- La3Zn2 (I4/mmm): HSE12s D(E) averaged from about 0.4 eV below to about 0.4 eV above E_F 0.782 states/eV per atom